Computed values

Task: estimate the N12 result for V5Cr (space group Cmmm, no. 65).
Answer: cell volume (Z = 2) 151.6 Å³ and volume per atom 12.63 Å³

Q: What does GGA-PBEsol give for 2H-InAs?
A: The cell volume (4 atoms) is 113.0 Å³.

Q: What does GGA-PBEsol give for RbKCsTiOF5 (space group Imm2)?
A: The cell volume is 416.4 Å³ and the number of atoms in the cell is 20.

Task: estimate the r²SCAN result for Ra2CaCu2HgO6 (space group P4/mmm, no. 123).
Answer: cell volume (Z = 1) 199.0 Å³